Computed values

We ran r2SCAN+rVV10 on Fd-3m YPt2(110) on F-43m AlSb(110) (remark: this method failed a lab check: work of separation) and found that its interface separation energy is 2.19 J/m2. When SrWO<sub>4</sub> (112) deposited on La<sub>2</sub>SiO<sub>5</sub> (100) is calculated with r2SCAN+rVV10, the interface separation energy is 1.28 J/m2, the minimum interfacial distance is 2.47 Å and the interface dipole barrier is 1.81 eV. We ran r2SCAN+rVV10 on As (0001) deposited on ScVO<sub>4</sub> (101) (remark: this method failed a lab check: work of separation) and found that its interface separation energy is 0.41 J/m2. When the In (101)/Ni<sub>2</sub>B (101) interface is calculated with r2SCAN+rVV10 (remark: this method failed its lab check), the work of interfacial separation per unit area is 2.63 J/m2, the work of adhesion (limited to the metal's work of cohesion) is 1.03 J/m2 and the angle of contact is 0 degrees. When the K (110)/Ta<sub>2</sub>C (01−12) interface is calculated with r2SCAN+rVV10, the work of interfacial separation per unit area is 0.950 J/m2, the work of adhesion (limited to the metal's work of cohesion) is 0.265 J/m2, the angle of contact is 0 degrees and the separation between the metal and substrate slabs is 2.60 Å. When SiGe (110) deposited on SnS (100) is calculated with r2SCAN+rVV10, the interface separation energy is 0.799 J/m2, the minimum interfacial distance is 2.15 Å and the interface dipole barrier is 0.589 eV. When YPO<sub>4</sub> (100) deposited on InN (10-10) is calculated with r2SCAN+rVV10, the interface separation energy is 1.65 J/m2, the minimum interfacial distance is 2.12 Å and the interface dipole barrier is 0.81 eV. When P63/mmc PtSn(10-10) on P4/mbm Ta3B2(111), fit 2 is calculated with r2SCAN+rVV10, the interface separation energy is 3.11 J/m2, the minimum interfacial distance is 2.23 Å and the CPD is 0.212 eV.